Na2AuSn3 (P63/mmc) by DFT-r2SCAN => ΔHf -0.32 eV/atom
Ba2AlSi (P21/m) by DFT-r2SCAN => aluminum electric field gradient (Vzz) 1.64 ×10²¹ V/m², EFG asymmetry (Al) 0.57, magnitude of CQ(Al) 5.83 MHz, highest NQR transition frequency for Al 1.66 MHz, silicon electric field gradient (Vzz) -0.66 ×10²¹ V/m², EFG asymmetry (Si) 0.67
Y3ThP4 (Cmmm) by DFT-r2SCAN => reflectance at 450 nm 35 %, reflectance at 550 nm 33 %, reflectance at 633 nm 33 %, reflectance at 650 nm 32 %
hexagonal strontium nickelate (P63/mmc), hole carriers by r2SCAN+U+SOC => max. power factor/τ (T = 300 K) 5.5 ×10¹⁰ W/(m K² s), max. power factor/τ (T = 600 K) 14 ×10¹⁰ W/(m K² s), max. power factor/τ (T = 900 K) 28 ×10¹⁰ W/(m K² s)
Sr2Cu3InGe4 (P-4m2) by DFT-r2SCAN => avg. Im ε_inter for λ from 800 to 2500 nm 21
MgCdZnS3 (R3m), -1% uniaxial strain along [11-20] by DFT-r2SCAN => lowest q = 0 optical phonon frequency ν_opt (minus sign if imaginary) 44.32 cm⁻¹, mean electronic dielectric constant ε∞ 4.819, long-wavelength refractive index n∞ averaged over polarisation directions 2.195
Sr2CuAuAl4 (Amm2) by DFT-r2SCAN => strontium 4d density of states at the Fermi energy per eV per strontium atom 0.50, copper 3d density of states at the Fermi energy per eV per copper atom 0.081, gold 5d density of states at the Fermi energy per eV per gold atom 0.074, aluminum 3p density of states at the Fermi energy per eV per aluminum atom 0.39
CoMn2TiO6 (R3) by DFT-HSE06 => net magnetic moment μ 0.50 Bohr magnetons per atom
Cs4As2O5 (Cm) by r2SCAN+SOC => spin splitting of the valence band 0.00 meV, spin splitting of the conduction band 0.00 meV
MnAl2O4 (Imma) by r2SCAN+U => manganese electric field gradient (Vzz) -2.78 ×10²¹ V/m², EFG asymmetry (Mn) 0.59, magnitude of CQ(Mn) 22.2 MHz, highest NQR transition frequency for Mn 6.29 MHz
MgZr2Au3 (P4/mmm), lattice parameters set to MgTi2Au3 values by DFT-PBEsol (remark: without LO-TO splitting) => highest optical phonon frequency at Γ 306 cm⁻¹
MgPd5In4 (P4/mmm) by DFT-r2SCAN => density of states at the Fermi energy 0.33 per eV per atom